Pt7 Sn2 Sr3 in R3̄m | r²SCAN | CIELAB lightness: 81 | redness (a*): 2 | CIE b*: 7 | CIE 1976 a,b chroma: 8
Fe5Ni4 in I4/mmm | r²SCAN | CIELAB lightness: 83 | redness (a*): 0.00 | CIE b*: 3 | CIE 1976 a,b chroma: 3
Ag2 Pd5 W1 in I4/mmm | r²SCAN | CIELAB lightness: 85 | redness (a*): -2 | CIE b*: 1 | CIE 1976 a,b chroma: 2
In5 La1 Ru1 in P4/mmm | r²SCAN | CIELAB lightness: 80 | redness (a*): -1 | CIE b*: -2 | CIE 1976 a,b chroma: 2
La6Mg23C in Fm-3m | r²SCAN | CIELAB lightness: 87 | redness (a*): 0.00 | CIE b*: 4 | CIE 1976 a,b chroma: 4
Mn3 Sc1 Si2 in P6/mmm | r²SCAN | CIELAB lightness: 77 | redness (a*): -1 | CIE b*: 3 | CIE 1976 a,b chroma: 3
Mn1 V3 in Cmcm | r²SCAN | CIELAB lightness: 79 | redness (a*): 1 | CIE b*: 3 | CIE 1976 a,b chroma: 3
ScMg14In in P4/mmm | r²SCAN | CIELAB lightness: 93 | redness (a*): 1 | CIE b*: 0.00 | CIE 1976 a,b chroma: 1
Ge2 Pd1 Zr2 in P4/mbm | r²SCAN | CIELAB lightness: 73 | redness (a*): 0.00 | CIE b*: 1 | CIE 1976 a,b chroma: 1
Ag2 Ca1 Sb2 in Cmcm | r²SCAN | CIELAB lightness: 73 | redness (a*): 6 | CIE b*: 9 | CIE 1976 a,b chroma: 11
Al1 Au2 Mg1 in Fm3̄m | r²SCAN | CIELAB lightness: 93 | redness (a*): -3 | CIE b*: -1 | CIE 1976 a,b chroma: 3
In1 Pt4 Sc3 in R3̄m | r²SCAN | CIELAB lightness: 74 | redness (a*): 8 | CIE b*: 22 | CIE 1976 a,b chroma: 23
Ca3Pt in Cmcm | r2SCAN+rVV10 | CIELAB lightness: 83 | redness (a*): -1 | CIE b*: 12 | CIE 1976 a,b chroma: 12
Pt7 Sc1 Si2 in I4/mmm | r²SCAN | CIELAB lightness: 79 | redness (a*): 0.00 | CIE b*: -1 | CIE 1976 a,b chroma: 2
Ag1 Ga4 Pd1 Y2 in Amm2 | r²SCAN | CIELAB lightness: 78 | redness (a*): -1 | CIE b*: 4 | CIE 1976 a,b chroma: 4
Ni2 Sn1 Tm6 in Immm | r²SCAN | CIELAB lightness: 77 | redness (a*): 1 | CIE b*: 4 | CIE 1976 a,b chroma: 4
ordered In₀.₈₇₅Al₀.₁₂₅ in Fm3̄m | r²SCAN | CIELAB lightness: 97 | redness (a*): 0.00 | CIE b*: 0.00 | CIE 1976 a,b chroma: 0.00
ordered La₂AsSe₀.₇₅S₀.₂₅ in R3̄m | r2SCAN+rVV10 | CIELAB lightness: 57 | redness (a*): -10 | CIE b*: -5 | CIE 1976 a,b chroma: 11
Ag1 Au1 Y2 in P4/mmm | r²SCAN | CIELAB lightness: 70 | redness (a*): 6 | CIE b*: 19 | CIE 1976 a,b chroma: 20
Ca2Rh2Zn in Immm | r²SCAN | CIELAB lightness: 75 | redness (a*): 0.00 | CIE b*: 4 | CIE 1976 a,b chroma: 4
Ir1 Nb1 Rh1 Ru1 in Pmmm | r²SCAN | CIELAB lightness: 83 | redness (a*): -1 | CIE b*: -4 | CIE 1976 a,b chroma: 4
Ti2Mn3Ge in P63/mmc | r²SCAN | CIELAB lightness: 78 | redness (a*): 2 | CIE b*: 1 | CIE 1976 a,b chroma: 2
N6 Ta1 Ti5 in C2/m | r²SCAN | CIELAB lightness: 92 | redness (a*): -5 | CIE b*: 29 | CIE 1976 a,b chroma: 30
Hf2 Ru1 Zr1 in P4/mmm | r²SCAN | CIELAB lightness: 78 | redness (a*): 2 | CIE b*: 2 | CIE 1976 a,b chroma: 3
Ir1 Pd1 Rh1 S4 in Imma | r²SCAN | CIELAB lightness: 70 | redness (a*): 2 | CIE b*: -4 | CIE 1976 a,b chroma: 5
Al2 Mg1 Sr1 Zn2 in P3̄m1 | r²SCAN | CIELAB lightness: 85 | redness (a*): -1 | CIE b*: -2 | CIE 1976 a,b chroma: 2
Al1 Mo1 Ti1 V1 in F4̄3m | r²SCAN | CIELAB lightness: 78 | redness (a*): 0.00 | CIE b*: -2 | CIE 1976 a,b chroma: 2
BaZn2InSn in P4/nmm | r²SCAN | CIELAB lightness: 78 | redness (a*): -1 | CIE b*: -4 | CIE 1976 a,b chroma: 4
As1 Ni2 Sc5 in I4/mcm | r²SCAN | CIELAB lightness: 73 | redness (a*): 6 | CIE b*: 4 | CIE 1976 a,b chroma: 7
Ni1 Pd1 Ru1 Ta1 in Pmmm | r²SCAN | CIELAB lightness: 84 | redness (a*): 0.00 | CIE b*: 1 | CIE 1976 a,b chroma: 1
Sc3CS2 in Immm | r²SCAN | CIELAB lightness: 62 | redness (a*): -5 | CIE b*: -1 | CIE 1976 a,b chroma: 5
Ir1 Ta1 in Pmma | r²SCAN | CIELAB lightness: 77 | redness (a*): 0.00 | CIE b*: 0.00 | CIE 1976 a,b chroma: 1